Simulation summary

Calculations on KHI2 in I4/mcm with r2SCANh yield a volume of 34.9 Å³/atom.